Computed values

According to TM, Ca3SeC3 (space group Cmmm, orthorhombic) has a cell volume V (14 atoms) of 292.2 Å³.
At the PET-OMat-S+D3(BJ) (machine-learned potential) level, ZnPbTe2 (space group R3m, rhombohedral) shows a conventional cell volume (hexagonal axes, 12 atoms) of 405.3 Å³.
According to PET-MAD-S 1.6 (machine-learned potential), Zn2CaAs2 (space group P-3m1, trigonal) has a conventional cell volume (Z = 1) of 104.2 Å³.
At the DFT (r2SCAN) level, CuMgBa (space group P-62m, hexagonal) shows a volume of the conventional unit cell of 257.2 Å³ and a number of formula units Z of 3.
At the DFT (r2SCAN) level, Mo4Zr9Si (space group P63/mmc, hexagonal) shows a unit-cell volume of 578.2 Å³ and a number of atoms in the cell of 28.
At the DFT (PBEsol) level, BiInS (space group P3m1, trigonal) shows a conventional cell volume of 295.0 Å³ and a number of formula units Z of 4.
At the DFT (r2SCAN) level, Al2InSc2 (space group P4/mbm, tetragonal) shows a unit-cell volume (10 atoms) of 205.9 Å³.
According to r²SCAN+rVV10, Hg3MgBr8 (space group R-3m, rhombohedral) has a unit cell volume (hexagonal axes) of 1039 Å³ and a number of formula units Z of 3.
According to DFT (r2SCAN), InNi2Sc4Si4 (space group C2/m, monoclinic) has a cell volume V (Z = 2) of 362.3 Å³.
According to HSE12s+SOC, Au2LiSi (space group Fm-3m, cubic) has a volume of the unit cell of 239.0 Å³ and a number of atoms in the cell of 16.
At the HISS level, BeHg5Se4Te2 (space group P3m1) shows a volume of the unit cell of 345.8 Å³ and a number of atoms in the cell of 12.
According to DFT (r2SCAN), Ga2Ir3Mn3B (space group P-62m, hexagonal) has a volume of the conventional unit cell (Z = 1) of 118.7 Å³ and a volume per atom of 13.19 Å³.
According to DFT (r2SCAN), eta-Sn4Au (space group Ccce, orthorhombic) has a volume of the unit cell of 510.2 Å³ and a number of atoms in the cell of 20.
At the PET-OMAD-S (machine-learned potential) level, Sc2PtCdZn2 (space group Amm2) shows a unit cell volume (24 atoms) of 414.5 Å³.
According to DFT (r2SCAN), ZnCo2Zr2 (space group P4/mbm, tetragonal) has a unit cell volume of 161.8 Å³ and a number of atoms in the cell of 10.
According to DFT (r2SCAN), In5Al3N8 (space group C2/m) has a conventional cell volume (32 atoms) of 353.1 Å³ and a volume per atom of 11.04 Å³.
According to DFT (r2SCAN), BiCmV6O18 (space group P1, triclinic) has a conventional cell volume (26 atoms) of 400.1 Å³.
According to DFT (r2SCAN), ZnSbF5 (space group P21/c, monoclinic) has a conventional cell volume (Z = 4) of 390.6 Å³.
At the BEEF-vdW level, perovskite ZnKF3 (space group Pm-3m, cubic) shows a unit-cell volume of 72.40 Å³ and a number of atoms in the cell of 5.
At the PET-OMat-S (machine-learned potential) level, Sc5FeN6 (space group P-3m1) shows a unit cell volume of 129.5 Å³, a number of atoms in the cell of 12 and a volume per atom of 10.79 Å³.
According to DFT (PBEsol), SnSi3O8 (space group C2/m, monoclinic) has a volume of the unit cell of 214.5 Å³ and a number of atoms in the cell of 24.
According to DFT (PBEsol), Zn4Cd4S5Se3 (space group R3m, rhombohedral) has a cell volume (hexagonal axes) of 1106 Å³ and a number of atoms in the cell of 48.
According to MACE-MPA-0 (machine-learned potential), A15 SnTa3 has a unit-cell volume of 148.7 Å³, a number of formula units Z of 2 and a volume per atom of 18.59 Å³.
At the DFT (PBE) level, In3SbP2 (space group I-4m2, tetragonal) shows a unit-cell volume (12 atoms) of 355.6 Å³.